{"compound": "Na₂AgAs", "space_group": "#63", "method": "r2SCAN+rVV10", "conventional cell volume (16 atoms) [Å³]": 356.2, "volume per atom [Å³]": 22.26}
{"compound": "C₁₄H₁₆Cl₂N₂O₆", "space_group": "#2", "method": "PET-MAD-S 1.6+D3(BJ) (machine-learned potential)", "unit cell volume (40 atoms) [Å³]": 381.0}
{"compound": "Zr4MoZn3", "space_group": "P4/mmm", "method": "r2SCAN meta-GGA", "conventional cell volume (8 atoms) [Å³]": 148.3}
{"compound": "PtZnBi", "space_group": "#216", "method": "r2SCAN meta-GGA", "cell volume (Z = 4) [Å³]": 256.7, "volume per atom [Å³]": 21.39}
{"compound": "RbCrTe2O8", "space_group": "P-3", "method": "PET-OMat-S (machine-learned potential)", "unit cell volume [Å³]": 218.3, "number of atoms in the cell": 12, "volume per atom [Å³]": 18.19}
{"compound": "CaNiSiGe₂", "space_group": "#107", "method": "DFT (PBEsol)", "unit cell volume [Å³]": 171.1, "number of atoms in the cell": 10}
{"compound": "InAlNSb", "space_group": "#17", "method": "HSEsol", "remark": "doubtful: it relaxed to a cell whose proportions differ from the given one's by over 8%", "unit-cell volume [Å³]": 161.1, "number of formula units Z": 2, "volume per atom [Å³]": 20.14}
{"compound": "TaTi₂CN₂", "space_group": "#156", "method": "MACE-MPA-0 (machine-learned potential)", "conventional cell volume (Z = 1) [Å³]": 63.19}
{"compound": "Hf₃Pt", "space_group": "#223", "method": "HISS", "cell volume V [Å³]": 156.4, "number of atoms in the cell": 8, "volume per atom [Å³]": 19.55}
{"compound": "Ag₆InSn", "space_group": "#123", "method": "DFT (PBE)", "cell volume [Å³]": 153.8, "number of atoms in the cell": 8, "volume per atom [Å³]": 19.23}
{"compound": "Rb₄IrS₄", "space_group": "#12", "method": "HISS", "remark": "not the ground state", "cell volume (18 atoms) [Å³]": 578.9}
{"compound": "ferric chloride", "space_group": "#15", "method": "r2SCAN+rVV10", "unit cell volume [Å³]": 396.5, "number of atoms in the cell": 16, "volume per atom [Å³]": 24.78}
{"compound": "alpha-rubidium azide", "method": "r2SCAN meta-GGA", "unit cell volume (16 atoms) [Å³]": 298.2}
{"compound": "LuCu5", "space_group": "P6/mmm", "method": "PET-OMat-S (machine-learned potential)", "conventional cell volume (6 atoms) [Å³]": 86.96, "volume per atom [Å³]": 14.49}
{"compound": "V₆ZnSn", "space_group": "#38", "method": "r2SCAN meta-GGA", "cell volume V (16 atoms) [Å³]": 232.2}
{"compound": "hcp Al", "space_group": "P63/mmc", "method": "r2SCAN meta-GGA", "cell volume (2 atoms) [Å³]": 31.94}